{"compound": "tetragonal Pu4Fe3Al16", "space_group": "P4/mmm", "system": "neutral missing Al atom (V_Al), under Al-rich conditions, 4j site with fractional coordinates 0.28, 0.28, 0", "method": "r2SCAN", "remark": "ends as Fe on Al's site beside a vacancy of Fe", "formation energy without structural relaxation [eV]": 2.46, "total moment difference (final − initial) [μB]": 1.6}